First-principles data

crystal, symmetry, method, total magnetic moment [μB per formula unit]
CdMoF6, R-3, PBEsol0, 2.0
Al2SiTe, P-3m1, DFT-r2SCAN, 0.00